Crystal	Space group	Theory	Volume [Å³ per atom]
CuHg2InSe4	I-42m	DFT (r2SCAN)	27
Cs3ScF6	Fm-3m	DFT (PBEsol)	22
LaIr2Ga2	P4/nmm	hybrid DFT (HSE06)	19
Mn2HfS4	P4122	DFT (r2SCAN)	21
Cu4SnSiS6	Cm	DFT (PBEsol)	18
Cs3Sr4F12	Im-3	DFT (r2SCAN)	23
BaZrSe3	I4/mcm	N12	27
C14H10CuN4O6S2	P-1	r2SCAN+rVV10	11